Computed values

Zr8Ge2C3N3 (P-3m1) / DFT-r2SCAN / ρλ along the worst axis 31.0 ×10⁻¹⁶ Ω m²
ScPdIn (P-62m) / DFT-r2SCAN / ρλ along the worst axis 24.4 ×10⁻¹⁶ Ω m²
Ag6CuSe4 (I-42m) / DFT-r2SCAN / ρλ along the worst axis 268 ×10⁻¹⁶ Ω m²
NbCo3 (P63/mmc) / DFT-r2SCAN / ρλ along the worst axis 22.2 ×10⁻¹⁶ Ω m²